Simulation summary

Calculations on Y2Co11Ni6 (R-3m) with r2SCAN yield a net moment of 21.61 μB/formula unit. Calculations on MgZnAl2Sb2Te2 (P2_1) with r2SCAN yield a net moment per formula unit of 0.00 μB. Calculations on C14 Laves phase TaCo2 with PBE yield a magnetic moment of 0.83 μB/formula unit. With r2SCAN, we obtain for PtPb2 (I4/mcm) a net moment per formula unit of 0.00 μB. With r²SCAN+rVV10, we obtain for FeV2O4 (Fd-3m) (remark: in its own antiferromagnetic order) a net magnetic moment of 0.00 μB per formula unit. With r2SCAN, we obtain for ScVO (P4/nmm) a net magnetic moment of 0.00 μB/formula unit. With HSE06, we obtain for Ni6In (R-3) (remark: doubtful: the cell isn't fully relaxed; another spin order may be lower) a net moment per formula unit of 5.43 μB. Calculations on Ag23CdTcSb7O32 (C2) with r2SCAN (remark: the magnetic order is undecided) yield a net moment of 2.94 μB per formula unit. Calculations on WCrMnAl (F-43m) with PBE yield a total spin moment of 2.01 μB per formula unit. With r2SCAN, we obtain for iron palladium (FePd) (P4/nmm) a net moment of 3.39 μB per formula unit. With r²SCAN+D3, we obtain for LaIr3 (R-3m) a magnetic moment per formula unit of 0.00 μB. Calculations on Cs4As3 (Cmcm) with r²SCAN+rVV10 yield a net moment per formula unit of 0.00 μB. Calculations on Cs2Sn2S3 (I-4) with r2SCAN yield a net moment of 0.00 μB/formula unit. With r²SCAN+D4, we obtain for GeBr2 (P-3m1) a magnetic moment of 0.00 μB per formula unit. With r2SCAN, we obtain for Ta4Ru (I4/m) a net magnetic moment of 0.00 μB/formula unit. Calculations on NbV2 (Fd-3m) with r2SCAN yield a total spin moment per formula unit of 0.00 μB. With r²SCAN+D4, we obtain for Ti5Te6 (C2/m) a net moment of 1.9 μB per formula unit. Calculations on MnRh5Cu2 (I4/mmm) with HSEsol (remark: other calculations of this phase find no net moment) yield a net magnetic moment of 3.09 μB/formula unit. Calculations on Li2NiGeO4 (Imma) with r2SCAN yield a net magnetic moment of 0.00 μB/formula unit. With optB88-vdW, we obtain for Cu2RuBr6 (R-3) (remark: another spin order may be lower) a net magnetic moment per formula unit of 2.06 μB. Calculations on BaReF6 (R-3m) with DD-RSH-CAM yield a net magnetic moment of 3.00 μB per formula unit. Calculations on Ba3SrHf4O12 (Im-3m) with r2SCAN yield a total magnetic moment of 0.00 μB/formula unit. Calculations on CoCu10Si (I4/mmm) with r2SCAN yield a total magnetic moment of 0.00 μB/formula unit. Calculations on TlNbI3BrCl2 (P1) with vdW-DF-cx yield a total spin moment per formula unit of 0.00 μB. Calculations on Mn2FeAl4Si2 (I4/mmm) with r2SCAN yield a net moment of 0.00 μB per formula unit. With rMGGAC, we obtain for Fe2WCSn (P4/mmm) (remark: another spin order may be lower) a total magnetic moment per formula unit of 4.05 μB. With PBE+U, we obtain for BaEuPbP2 (Cmc2_1) (remark: another spin order may be lower) a total spin moment of 7.0 μB/formula unit. Calculations on FrGdGeS4 (P2_12_12_1) with r²SCAN+rVV10 yield a net moment per formula unit of 0.00 μB. With r2SCAN, we obtain for Ru3Al2Si (Cmmm) a magnetic moment of 0.00 μB/formula unit. With r²SCAN+rVV10, we obtain for Ta8Ru (R-3) a magnetic moment of 0.00 μB per formula unit. With r2SCAN, we obtain for Fe2CoGe (F-43m) a total spin moment per formula unit of 5.9 μB. Calculations on MnGe (P213) with r2SCAN (remark: other calculations of this phase find no net moment) yield a magnetic moment of 2.41 μB per formula unit.